First-principles data

[PBE] tetragonal SrMn2Si2 (I4/mmm): total magnetic moment = 0.00 μB per formula unit